Compound	Symmetry	Case	Method	Remark	Result
BeMg2F6	#62	-	r2SCAN+U	-	calculated band gap 7.53 eV
CrSiTe3	#148	+2.4% uniaxial strain along [1-100], other dimensions held	PET-OMat-S+D3(BJ) (machine-learned potential)	-	lowest optical phonon at the zone centre (negative if imaginary) 78.65 cm⁻¹
In3P2	#164	-	DFT (PBEsol)	-	lowest optical phonon at the zone centre (negative if imaginary) 72.75 cm⁻¹
rhombohedral TaLiO3	#161	He diffusing interstitially, net charge 0	DFT (r2SCAN)	-	migration barrier (in all three dimensions) 1.10 eV
Sr2KIO6	#14	-	DFT (r2SCAN)	has imaginary modes	most imaginary phonon frequency -63 cm-1; highest phonon frequency 728 cm-1; highest longitudinal phonon frequency at gamma 728 cm-1
CoPO4	#7	-	r2SCAN+U	-	mean Bader charge (Co) 1.80 e; mean Bader charge (P) 3.90 e; mean Bader charge (O) -1.42 e
Tl3VCl7	Cm	-	r2SCAN+U+rVV10	-	net moment 0.09 μB per atom
rhombohedral BaCN2	-	conduction electrons	r2SCAN + SOC	-	Seebeck coefficient at 600 K (doping 1e+18 per cm³) -560 μV/K; Seebeck coefficient at 600 K (doping 1e+19 per cm³) -363 μV/K; Seebeck coefficient at 600 K (doping 1e+20 per cm³) -176 μV/K; Seebeck coefficient at 600 K (doping 1e+21 per cm³) -40 μV/K
AgLuBa2O4	#123	-	DFT (PBEsol)	-	hole mass (harmonic mean over directions) 0.812 m_e; shear modulus (Hill average) 23.85 GPa; Young's modulus (Hill average) 65.45 GPa; elastic constant C11 180.4 GPa; elastic constant C12 33.46 GPa
TiAsTe4	C2/m	-	r2SCAN+rVV10	-	calculated band gap 0.00 eV
BaFCl	#129	-	PET-OMat-S (machine-learned potential)	without LO-TO splitting	top optical phonon 270 cm⁻¹
C2H5LiO2	#61	-	r2SCAN+rVV10	-	mean Bader basin volume (Li) 3.1 Å³; mean Bader basin volume (H) 5.9 Å³; mean Bader basin volume (C) 7.3 Å³; mean Bader basin volume (O) 15.4 Å³